| crystal | method | volume of the conventional unit cell [Å³] | number of atoms in the cell |
|---|---|---|---|
| tetragonal platinous sulfide | r2SCAN | 74.63 | 4 |